First-principles data

DFT (r2SCAN) gives phosphorus incorporated on the nitrogen sublattice (PN) in Nb<sub>8</sub>CN<sub>4</sub> (space group P4/mmm) (12.5% P) a near-Fermi-level density of states (DOS, window half-width ≈ 0.4 eV) of 0.529 states/eV per atom.
r2SCAN+rVV10 predicts that NbWTi2Te8 (space group Pmm2) has a near-Fermi-level density of states (DOS, window half-width ≈ 0.4 eV) of 0.485 states/eV per atom.
TASK predicts that bismuth incorporated on the platinum sublattice (BiPt) in L12-ordered CoPt<sub>3</sub> (1 in 24) has a near-Fermi-level density of states (DOS, window half-width ≈ 0.4 eV) of 0.930 states/eV per atom, a spin polarization ratio near the Fermi energy of -46.59 %, a net spin magnetisation per cell of 26.03 μB and a highest spin moment of any atom of 2.315 μB.
DFT (LDA) gives Nb<sub>4</sub>B<sub>7</sub>C (space group P-6m2) a near-Fermi-level density of states (DOS, window half-width ≈ 0.4 eV) of 0.210 states/eV per atom.